Calculated properties

When Mn₂NiNa₂O₆ (space group C2/m) is calculated with r2SCAN+U shifted to the HSE06 gap, the long-wavelength index of refraction is 2.17, the ε_inf is 4.73, the index of refraction at 589 nm is 2.29, the birefringence Δn at long wavelengths is 0.281, the Δn at 589 nm is 0.339 and the Abbe number Vd is 13. When the (130) face of Cd₉Pd₄Y₁₁ (space group Cmmm) is calculated with r2SCAN meta-GGA, the surface formation energy is 1.2 J/m^2. When CuThSi (space group P6̄m2) is calculated with r2SCAN meta-GGA, the nearest-neighbour Cu–Si distance is 2.37 Å and the nearest-neighbour Th–Cu distance is 3.15 Å. We ran MACE-MPA-0 (machine-learned potential) on Pb₂Ca (space group R3̄m) and found that its cell volume per atom is 35 Å³ per atom. We ran r2SCAN meta-GGA on HfTa2Si2 (space group P4/mbm) and found that its formation energy per atom is -0.7 eV per atom. When P4/mmm MnIr(110) on Fm-3m Th(110) is calculated with r2SCAN+rVV10, the work of separation is 3.54 J/m^2, the minimum interfacial distance is 2.65 Å and the contact potential Vc is 1.76 eV. We ran r2SCAN+rVV10 on Cs2PdAs2 (space group Cmcm) (at 300 K) and found that its cutoff frequency for 50% of the phonon heat transport in 100 nm grains is 31 cm⁻¹ and its cutoff frequency for 90% of the phonon heat transport in 100 nm grains is 69 cm⁻¹. We ran HSE06 + SOC on the interface of InAs₀.₈₁₂₅P₀.₀₆₂₅Sb₀.₁₂₅ with GaSb on GaSb(001) and found that its conduction band lineup (second layer measured from the first layer) is 0.844 eV, its valence band lineup (first layer measured from the second layer) is -0.431 eV, its calculated band gap Eg of the first layer is 0.176 eV and its calculated band gap Eg of the second layer is 0.589 eV. We ran r2SCAN meta-GGA on SrMg14NiO16 (space group P4/mmm) and found that its mean-field transition temperature TMF is 219 K, its Curie-Weiss temperature θCW is -207 K, its magnon energy bandwidth is 60 meV and its maximum magnon velocity v_max is 39 km/s. When the (001) surface of YbMgGe (space group Pnma) is calculated with r2SCAN meta-GGA, the surface formation energy is 1.2 J/m^2. When C12H12Cl2N2Pt (space group C2/c) is calculated with r2SCAN+rVV10, the nearest-neighbour H–C distance is 1.08 Å, the nearest-neighbour N–C distance is 1.34 Å, the C–C nearest-neighbor distance is 1.38 Å, the nearest-neighbour N–Pt distance is 2.01 Å and the nearest-neighbour Pt–Cl distance is 2.30 Å. When ScTiN2 (space group P4/mmm) is calculated with r2SCAN meta-GGA, the nearest-neighbour Sc–N distance is 2.17 Å and the nearest-neighbour Ti–N distance is 2.17 Å. We ran r2SCAN meta-GGA on Al₃La₅Sr (space group P6₃/mcm) and found that its nearest-neighbour La–Al distance is 3.15 Å, its La–La nearest-neighbor distance is 3.56 Å and its Sr–Sr nearest-neighbor distance is 3.56 Å. We ran r2SCAN meta-GGA on Ru₄WV₅ (space group P4/mmm) and found that its unscreened free-electron (Drude) plasma energy is 4.82 eV, its lowest principal unscreened plasma frequency is 4.17 eV, its first (lowest) plasmon energy is 11.27 eV, its solar absorptivity of the opaque material is 36 %, its light transmittance τv of a 10 nm layer is 12 % and its width of the hyperbolic frequency range is 0.00 eV. We ran r2SCAN meta-GGA on Ta₂TiSe₄ (space group C2/m) and found that its elastic constant C44 is 67.4 GPa, its elastic constant C55 is 52.8 GPa, its elastic constant C66 is 49.2 GPa, its elastic constant C15 is -11.8 GPa, its elastic constant C25 is 18.9 GPa and its elastic constant C35 is 4.4 GPa. When a missing barium atom (v_Ba) in GaYBa₂Te₅ (space group Cmc2₁) (4a site, fractional coordinates 0, 0.13, 0.36, growth limit where the defect forms most readily) is calculated with r2SCAN+rVV10 with HSE06 band edges (remark: further charges may be stable), the defect formation energy E^f for a mid-gap Fermi level is 1.75 eV.